DFT results

| Crystal | Space group | Functional | Result |
|---|---|---|---|
| LaRhP | I4$_1$md | hybrid DFT (HSE06) | unit-cell volume 243.3 Å³; number of atoms in the cell 12 |
| YOBr | P4/nmm | SevenNet-0 (machine-learned potential) | unit-cell volume 139.8 Å³; number of formula units Z 2 |
| L12 AuCu3 | Pm-3m | DFT (LDA) | unit-cell volume 49.60 Å³; number of formula units Z 1 |
| HfZrSe$_3$Te | P3m1 | rVV10 | unit-cell volume 163.5 Å³; number of atoms in the cell 6 |
| Ir7RhNi2 | P3m1 | DFT (r2SCAN) | unit-cell volume (Z = 1) 135.6 Å³ |
| ScZnGaSi | Pmmm | mBEEF | unit-cell volume 64.92 Å³; number of formula units Z 1 |
| Ag4MnIr3(SO4)8 | P-1 | r²SCANh | unit-cell volume 610.6 Å³; number of formula units Z 1 |
| C4H20B6N2O14 | P-1 | r²SCAN+rVV10 | unit-cell volume (Z = 1) 366.6 Å³ |
| Na$_2$Ga$_2$OSe$_3$ | C2 | hybrid DFT (HSE06) | unit-cell volume 361.2 Å³; number of formula units Z 2 |
| MgCdZn$_2$S$_4$ | P$\bar{4}$2m | DFT (LDA) | unit-cell volume 167.5 Å³; number of atoms in the cell 8 |
| Mg3CdTe4 | P-43m | DFT-PBEsol | unit-cell volume 268.4 Å³; number of formula units Z 1 |
| WMoTe$_4$ | Pmma | rev-vdW-DF2 | unit-cell volume 305.0 Å³; number of formula units Z 2 |
| CaScCu$_2$Ge$_2$ | P$\bar{3}$m1 | r²SCAN+SOC | unit-cell volume 109.1 Å³; number of atoms in the cell 6 |
| WTaCo$_8$Al$_2$ | P3m1 | PET-OMat-S (machine-learned potential) | unit-cell volume (Z = 1) 145.4 Å³ |
| Pd$_7$Sn | Fm$\bar{3}$m | MACE-MPA-0 (machine-learned potential) | unit-cell volume 514.4 Å³; number of formula units Z 4; volume per atom 16.07 Å³ |
| RbInS$_2$ | I$\bar{4}$m2 | DFT (LDA) | unit-cell volume (8 atoms) 206.8 Å³ |
| Mn2FeH5 | P4/nmm | DFT (r2SCAN) | unit-cell volume (16 atoms) 117.0 Å³; volume per atom 7.310 Å³ |
| Sn$_{28}$O$_{41}$Se | P1 | rev-vdW-DF2 | unit-cell volume 1242 Å³; number of formula units Z 1 |
| Ba$_2$LaAs$_2$Cl | Pmmn | hybrid DFT (HSE06) | unit-cell volume 409.7 Å³; number of atoms in the cell 12; volume per atom 34.14 Å³ |
| Ti$_2$Co$_3$Ni$_3$ | P6$_3$/mmc | DFT (r2SCAN) | unit-cell volume (Z = 2) 183.7 Å³ |
| tetragonal KNbO$_3$ | - | DFT-PBEsol | unit-cell volume 64.01 Å³; number of formula units Z 1; volume per atom 12.80 Å³ |
| cubic Laves phase SrPd2 | Fd-3m | PET-OMat-S (machine-learned potential) | unit-cell volume 499.8 Å³; number of formula units Z 8 |
| Ba$_4$SnSiS$_8$ | Pm | MACE-MPA-0 (machine-learned potential) | unit-cell volume 412.6 Å³; number of atoms in the cell 14 |
| KMo$_2$SbO$_8$ | P$\bar{1}$ | DFT (r2SCAN) | unit-cell volume 372.2 Å³; number of atoms in the cell 24; volume per atom 15.51 Å³ |